CaYB$_4$ [P6/mmm, hexagonal] / PET-OMat-S (machine-learned potential) / cell volume (6 atoms) 73.22 Å³